First-principles data

According to r2SCAN+rVV10, RbAu2As4 [I4/mmm] has a unit cell volume of 359.5 Å³, a number of atoms in the cell of 14 and a volume per atom of 25.68 Å³.